Simulation summary

r2SCAN meta-GGA gives CaB2 (space group P6/mmm) a density of 2.80 g/cm³, an energy above competing phases of 181 meV/atom, a cohesive energy of 5.03 eV/atom and a states at Fermi level of 0.29 per eV per atom. r²SCAN+rVV10 gives brannerite-type CdV2O6 (space group C2/m) a density of 4.89 g/cm³, an energy above competing phases of -31 meV/atom and a cohesive energy of 5.49 eV/atom. Measurements on it find a density of 4280 kg/m³. r²SCAN+rVV10 gives BaMo3Te3 (space group P63/m) a density of 7.39 g/cm³, an energy above competing phases of 52 meV/atom and a cohesive energy of 4.69 eV/atom. r²SCAN+rVV10 predicts that Tl3WO3F3 (space group R3) has a density of 8.41 g/cm³, an energy above competing phases of -24 meV/atom and a cohesive energy of 4.76 eV/atom. r2SCAN meta-GGA gives delafossite CuScO2 (space group R-3m) a density of 4.59 g/cm³, an energy above competing phases of 9 meV/atom and a cohesive energy of 5.99 eV/atom. r2SCAN meta-GGA predicts that TmScS3 (space group R-3) has a density of 4.55 g/cm³ and an energy above competing phases of 31 meV/atom. r2SCAN meta-GGA gives Ti(SeO3)2 (space group P-3) a density of 3.77 g/cm³, an energy above competing phases of 44 meV/atom and a cohesive energy of 4.57 eV/atom. r2SCAN meta-GGA predicts that CaSc3SbTe4 (space group P21/m) has a density of 4.89 g/cm³, an energy above competing phases of 9 meV/atom and a cohesive energy of 4.34 eV/atom. r2SCAN meta-GGA predicts that YNi4Cu (space group P6/mmm) has a density of 7.97 g/cm³, an energy above competing phases of 1 meV/atom, a cohesive energy of 4.71 eV/atom and a states at Fermi level of 0.66 per eV per atom. r²SCAN+rVV10 gives RbAg2VS4 (space group P2) a density of 3.67 g/cm³, an energy above competing phases of 20 meV/atom and a cohesive energy of 3.83 eV/atom. r2SCAN meta-GGA predicts that Rb4CO2(C2O4)2 (space group P2/m) has a density of 3.01 g/cm³ and a cohesive energy of 5.25 eV/atom. r²SCAN+rVV10 predicts that CuSbSe2 (space group Cmc21) has a density of 5.87 g/cm³, an energy above competing phases of 36 meV/atom and a cohesive energy of 3.29 eV/atom. r²SCAN+rVV10 gives TlCuHfSe3 (space group Cmcm) a density of 8.15 g/cm³, an energy above competing phases of -16 meV/atom and a cohesive energy of 4.54 eV/atom. r2SCAN meta-GGA gives Ca2As (space group I4/mmm) a density of 3.14 g/cm³, an energy above competing phases of 46 meV/atom, a cohesive energy of 3.47 eV/atom and a states at Fermi level of 0.17 per eV per atom. r2SCAN meta-GGA predicts that Rb3LaF6 (space group P-31c) has a density of 3.37 g/cm³, an energy above competing phases of 75 meV/atom and a cohesive energy of 4.62 eV/atom. r²SCAN+U predicts that zircon-type CeVO4 has a density of 4.76 g/cm³ and an energy above competing phases of -90 meV/atom. When CeVO4 (I41/amd) is measured, the density is 4.8 g/cm³ (wakefieldite, zircon type, calculated from X-ray cell, natural mineral with small Pb content).